Computed values

[DFT (r2SCAN)] V-Fe compound VFe (No. 221): net moment per formula unit = 0.81 μB
[DFT (PBE)] Fe-Co-Ni compound FeCoNi (No. 156) (remark: another spin order may be lower): total spin moment = 4.81 μB/formula unit
[DFT (r2SCAN)] bismuth indium sulfide BiIn₂S₄ (No. 126): total spin moment = 0.00 μB per formula unit
[DFT (r2SCAN)] Mn-Ir-Ga compound MnIrGa₂ (No. 139): magnetic moment = 0.00 μB/formula unit
[DFT (r2SCAN)] BaAgCrF6 (P-31c) (remark: another spin order may be lower): net magnetic moment per formula unit = 3.00 μB
[DFT (PBEsol)] LiFeCl6 (P-1): magnetic moment = 0.00 μB/formula unit
[mBEEF] DyCuOSe (No. 129) (remark: other calculations of this phase find no net moment): net magnetic moment = 4.97 μB per formula unit
[DFT (PBEsol)] CrRu (Pmma): total magnetic moment per formula unit = 0.00 μB